DFT results

PdTeBrCl (P-1) was studied in r2SCAN+rVV10, where its enthalpy of formation equals -0.54 eV/atom.

Within SevenNet-l3i5 (machine-learned potential), HgCu3S3Te (#160) is found to have an enthalpy of formation of -0.11 eV/atom.

C30H22Cl6N6Pd (#2) was studied in r2SCAN+rVV10, where its enthalpy of formation equals 0.01 eV/atom.

Within DFT (r2SCAN), Hf2Cu2GeSiAs2 (#115) is found to have an enthalpy of formation of -0.57 eV/atom.

Within r2SCAN+rVV10, Ca11InSb9 (#45) is found to have an enthalpy of formation of -1.17 eV/atom.

Within r2SCAN+rVV10, BiCuVO6 (P21/m) is found to have an enthalpy of formation of -1.41 eV/atom.

Within rVV10, a 2D sheet of Cu2Te (#63) (number of layers: 1) is found to have an enthalpy of formation of 0.15 eV/atom.

Within DFT (r2SCAN), Th2Zn17 (#166) is found to have an enthalpy of formation of -0.26 eV/atom.

Na2TlIrF8 (#65) was studied in DFT (r2SCAN), where its enthalpy of formation equals -2.21 eV/atom.

Zr2Au3Zn3 (#160) was studied in DFT (r2SCAN), where its enthalpy of formation equals -0.44 eV/atom.

HfZr3V4C6N2 (#6) was studied in r2SCAN+SOC (remark: doubtful: it includes the strain energy of another functional's geometry), where its enthalpy of formation equals -0.99 eV/atom.

Within DFT (r2SCAN), YAgSn2 (#123) is found to have an enthalpy of formation of -0.43 eV/atom.

Within DFT (r2SCAN), Ca2BiO4 (#227) is found to have an enthalpy of formation of -2.29 eV/atom.

Sc6Sn2O (#225) was studied in DFT (PBEsol), where its enthalpy of formation equals -1.12 eV/atom.

Within DFT (r2SCAN), ordered Zr0.5Ti1.5Rh (#99) is found to have an enthalpy of formation of -0.62 eV/atom.

Within r2SCAN+rVV10, ZnVS3 (#20) is found to have an enthalpy of formation of -0.65 eV/atom.

Within DFT (PBEsol), Cr2ZrTi2CN4 (#44) is found to have an enthalpy of formation of -1.19 eV/atom.

Within DFT (r2SCAN), YAgZn (#194) is found to have an enthalpy of formation of -0.35 eV/atom.

LiBC (#194) was studied in DFT (r2SCAN), where its enthalpy of formation equals -0.45 eV/atom.

Within r2SCAN+rVV10, Cr2SnSe5 (Pnna) is found to have an enthalpy of formation of -0.67 eV/atom.

Within DFT (r2SCAN), Zr4Sb3 (#220) is found to have an enthalpy of formation of -0.79 eV/atom.

YBiSe3 (#160) was studied in HSE06+D3, where its enthalpy of formation equals -1.27 eV/atom.

Mg3WP4 (#29) was studied in r2SCAN+rVV10, where its enthalpy of formation equals -0.58 eV/atom.

SrGeF6 (Fm-3m) was studied in DFT (LDA) (remark: doubtful: it includes the strain energy of another functional's geometry), where its enthalpy of formation equals -3.29 eV/atom.